{"formula": "LaYSi4", "sg": "I-4m2", "xc": "r2SCAN meta-GGA", "density [g/cm³]": 4.58, "energy above competing phases [meV/atom]": 45, "cohesive energy [eV/atom]": 5.08, "states at Fermi level [per eV per atom]": 0.46}
{"formula": "Y5Ac4Rh3Au3", "sg": "R3", "xc": "r2SCAN meta-GGA", "spin polarisation of the current, negative for the minority spin [%]": 0.0, "lowest plasma frequency of any direction [eV]": 1.53, "highest plasma frequency of any direction [eV]": 1.57, "resistivity times mean free path [10⁻¹⁶ Ω m²]": 36.5, "resistivity times mean free path, along the best axis [10⁻¹⁶ Ω m²]": 36.2, "resistivity times mean free path, along the worst axis [10⁻¹⁶ Ω m²]": 37.2}
{"formula": "Ca2GeAsN2", "sg": "P4mm", "xc": "r2SCAN meta-GGA", "energy of formation [eV per atom]": -0.74}
{"formula": "ThPtSn", "sg": "F-43m", "xc": "r²SCAN+rVV10", "volume [Å³ per atom]": 25.9}
{"formula": "NaBaBi", "sg": "P-62m", "xc": "r²SCAN+rVV10", "energy of formation [eV per atom]": -0.97}
{"formula": "β-MoB2", "case": "biaxially strained by +1% in the (0001) plane", "xc": "DFT (PBEsol)", "resistivity from phonons at 300 K (in the basal plane) [μΩ cm]": 13.09, "resistivity from phonons at 300 K (along c) [μΩ cm]": 6.408, "electron-phonon coupling constant λ": 0.376, "electrons' mean free path at 300 K [nm]": 9.829, "expt.": "unstrained MoB2 (phase not stated): resistivity = 45 μΩ cm (293 K)"}
{"formula": "Hg3O", "sg": "C2/c", "xc": "rev-vdW-DF2", "energy of formation [eV per atom]": -0.14}
{"formula": "PdNb2S6", "sg": "C2/m", "xc": "r²SCAN+rVV10", "spin polarisation of the current, negative for the minority spin [%]": 0.0, "root-mean-square Fermi velocity [10⁵ m/s]": 3.59, "lowest plasma frequency of any direction [eV]": 0.24, "resistivity times mean free path [10⁻¹⁶ Ω m²]": 71.2, "resistivity times mean free path, along the best axis [10⁻¹⁶ Ω m²]": 28.3, "highest plasma frequency [eV]": 2.67}